DFT results

formula  space group  case  method  remark  result
Pu2TaRh9  P-3m1  (0001) surface, 6.8 Å film  r²SCAN  -  electronic density of states near the Fermi level (within about 0.2 eV) 1.672 states/eV per atom
MgMnAu2  P4/mmm  -  r²SCAN  -  small-sphere absorption in water over the 400–700 nm range 24 μm²/μm³; small-sphere absorption in water over the 700–1350 nm range 3.2 μm²/μm³
monoclinic Ca2FN2  C2/c  -  r²SCAN  -  N_3d(E_F) of Ca in states/(eV·Ca atom) 0.13; N_2p(E_F) of N in states/(eV·N atom) 0.43; N_2p(E_F) of F in states/(eV·F atom) 0.007
orthorhombic CaLiSi2  Pnma  -  HSE  -  computed bandgap 0.00 eV
tetragonal NbRhZn  I4mm  -  PET-OMat-S (machine-learned potential)  -  stiffness matrix element C11 148.2 GPa; stiffness matrix element C12 186.8 GPa; stiffness matrix element C13 158.0 GPa; stiffness matrix element C33 201.5 GPa; stiffness matrix element C44 80.50 GPa
tetragonal N5NpSr4  I4  -  r2SCAN shifted to the HSE06 gap with spin–orbit coupling  -  long-wavelength index of refraction 2.42; optical dielectric constant 5.84; index of refraction n for 589 nm light 2.64; birefringence in the long-wavelength limit 0.123; optical birefringence at 589 nm 0.092; lowest photon energy with direct absorption coefficient α_dir ≥ 1 μm⁻¹ 2.29 eV
rhombohedral Cu3NaTe2  R-3m  -  r²SCAN  -  average ħω_LO 14 meV
triclinic ordered AgIn0.5Ga0.5Se0.5Te1.5  P1  P1-ordered, unlike-pair fraction 50%  MACE-MPA-0 (machine-learned potential)  -  total energy minus that of the P1 configuration in which 67% of pairs are unlike 35.26 meV atom⁻¹
monoclinic barium orthosilicate  P21/m  -  HSE  -  mean interatomic distance between silicon and its 4 nearest neighbouring atoms 1.635 angstrom
Sc3FeCo2  P4/mmm  -  r²SCAN  -  ρλ along the worst axis 17.8 ×10⁻¹⁶ Ω m²; spin polarisation of the current 63 %
orthorhombic chlorine azide  Cmc21  pressure: 4 GPa  r2SCAN+D3(BJ)  -  V/N 13.8 Å³/atom
BaMg2InGa  I4mm  (101) surface, ending in Ba over Mg  r²SCAN  -  work function φ 2.11 eV
monoclinic AuCsCu2S2  C2/m  -  HSE  -  computed min. direct gap 2.86 eV; computed electronic band gap E_g with SOC included 2.23 eV; computed spin-orbit-corrected direct band-gap energy 2.74 eV
Li2CaSnF8  I-4  -  r²SCAN  -  energy above hull (E_hull) 42 meV atom⁻¹; cohesive energy 4.56 eV/atom; theoretical density 4.00 g/cm³; E_form (SOC) -3.260 eV/atom
Sc3NiZn2  P4/mmm  -  r²SCAN  -  ε_2 at 0.5 eV excluding the intraband (Drude) term 37; ε_2 at 0.75 eV excluding the intraband (Drude) term 23; ε_2 at 1 eV excluding the intraband (Drude) term 18; ε_2 at 1.25 eV excluding the intraband (Drude) term 10; ε_2 at 1.5 eV excluding the intraband (Drude) term 8.8; ε_2 at 2 eV excluding the intraband (Drude) term 11
orthorhombic ordered Ga0.8Al0.2As  Imm2  -  GGA-PBEsol  doubtful  ε_∞ (isotropic average) 12.90; direction-averaged lattice contribution to the thermal conductivity at 300 K 27.05 W/(m·K); isotopically pure lattice thermal conductivity κ_pure at 300 K, averaged over x, y and z 27.40 W/(m·K); n_avg (long-wavelength limit, mean over directions) 3.592
tetragonal SiTe4Zn2  I-42m  (101) slab  r2SCAN+rVV10  -  surface energy 0.38 J m-2
TiMoN2  Pmmn  -  r²SCAN  -  E_f -1.20 eV/atom
tetragonal BeS2Zn  I-42d  -  PET-MAD-S 1.6 (machine-learned potential)  -  Hill-averaged shear modulus G_H 48.28 GPa; Hill Young's modulus E_H 121.3 GPa; stiffness matrix element C11 126.6 GPa; stiffness matrix element C12 62.70 GPa; stiffness matrix element C13 61.63 GPa; stiffness matrix element C33 120.2 GPa
monoclinic GeNb2O6  C2/c  -  r²SCAN  -  electric field gradient V_zz at Ge -16.6 ×10²¹ V/m²; asymmetry parameter η of the Ge EFG tensor 0.86; absolute value of the nuclear quadrupole coupling constant of germanium 78.6 MHz; position of the highest-frequency peak in the germanium NQR spectrum 12.3 MHz; electric field gradient V_zz at Nb 5.64 ×10²¹ V/m²; asymmetry parameter η of the Nb EFG tensor 0.18
Fddd Sc2S3(001) on P-1 In4Sn3O12(001)  -  -  r2SCAN+rVV10 with HSE06 band edges  -  valence band offset of Sc2S3 with respect to In4Sn3O12 2.82 eV; conduction band offset of Sc2S3 with respect to In4Sn3O12 1.97 eV
monoclinic LiPb2SbTe4  P2/m  -  r2SCAN+rVV10  -  asymmetry parameter η of the Li EFG tensor 0.17; electric field gradient V_zz at Sb -5.06 ×10²¹ V/m²; asymmetry parameter η of the Sb EFG tensor 0.18
AgGaS2  Pna21  interstitial Ga, in the growth that favours it most  r2SCAN with HSE06 band edges  further charges may be stable  ΔE_f(q = +2) with the Fermi energy at the VBM 0.30 eV; ΔE_f(q = +1) with the Fermi energy at the VBM 0.78 eV; ΔE_f(q = 0) with the Fermi energy at the VBM 3.13 eV
monoclinic CCsN2Rb  Cm  -  r²SCAN  -  hole effective mass along the b axis 0.93 mₑ; hole effective mass at 18 degrees from the direction perpendicular to the ab plane 3.9 mₑ; hole mass 18° off the a-axis 22 mₑ
rhombohedral Ag3Cu3In2  R-3m  -  r²SCAN  doubtful: the k-mesh, or the interpolation on it, may be too coarse  electronic density of states near the Fermi level (within about 0.2 eV) 0.295 states/eV per atom
monoclinic molybdenum triselenide  P21  -  r2SCAN+rVV10  -  E_f -0.54 eV/atom
Ag3TaSe4  P-43m  -  r2SCAN+rVV10  -  net magnetic moment μ 0.00 μB/atom
tetragonal CsHI2  I4/mcm  -  r²SCAN  -  computed smallest direct gap 4.304 eV
tetragonal BiPb3Pt  P42/mnm  -  r2SCAN+rVV10  -  unscreened Drude plasma energy 4.01 eV; minimum unscreened plasma energy over polarizations 3.54 eV; first (lowest) plasmon energy 13.13 eV; localized surface plasmon resonance quality factor −ε_1/ε_2 at 633 nm 0.42; solar absorptance α_s (opaque) 31 %; T_vis of a 10 nm film 17 %
diamond cubic silicon  Fd-3m  (C_i–H_i) defect complex  r²SCAN  -  binding energy for (C_i–H_i)^+1 formed from C_i^0 + H_i^+1 (energy released on pairing) 2.24 eV; binding energy for (C_i–H_i)^0 formed from C_i^0 + H_i^0 (energy released on pairing) 2.55 eV; binding energy for (C_i–H_i)^-1 formed from C_i^0 + H_i^-1 (energy released on pairing) 2.23 eV
cubic Rb3Se4Ta  I-43m  -  GGA-PBEsol  -  m_e* 0.88 mₑ
tetragonal CH3EuO7S  P41  -  r2SCAN+rVV10  -  bandgap pressure coefficient α_P 27.6 meV/GPa; computed hydrostatic deformation potential of the gap (dE_g/dlnV) -1.69 eV; computed derivative of the smallest direct gap with respect to ln V -1.73 eV; log-log slope of magnetic moment versus volume 0.18; bulk modulus 61.5 GPa